DFT results

Crystal  Symmetry  Theory  Remark  Result
orthorhombic RhCo$_{3}$Ni$_{2}$  Amm2, no. 38  SevenNet-0 (machine-learned potential)  -  unit cell volume 137.4 Å³; number of formula units Z 2; volume per atom 11.45 Å³
tetragonal Hf$_{2}$GeSiO$_{8}$  I$\bar{4}$, no. 82  r2SCAN  -  unit-cell volume 238.7 Å³; number of formula units Z 2
rock-salt BaTe  Fm$\bar{3}$m, no. 225  optB88-vdW  -  cell volume V 346.2 Å³; number of atoms in the cell 8; volume per atom 43.27 Å³
hexagonal SnO$_{2}$  P6$_{2}$22, no. 180  r2SCAN  -  volume of the unit cell 204.5 Å³; number of formula units Z 3; volume per atom 22.73 Å³
hexagonal Ta$_{5}$N$_{6}$  P6$_{3}$/mcm, no. 193  PBE  -  unit cell volume (Z = 2) 246.4 Å³
MnAs  F-43m  MACE-MPA-0 (machine-learned potential)  -  unit cell volume 187.2 Å³; number of atoms in the cell 8
Fe2Pd3  I4/mmm  EAM (force field)  doubtful: it relaxed to a cell whose proportions differ from the given one's by over 8%  conventional cell volume 134.7 Å³; number of formula units Z 2
HoCdMnScO6  R3  r²SCAN+U  -  unit cell volume (hexagonal axes) 360.0 Å³; number of formula units Z 3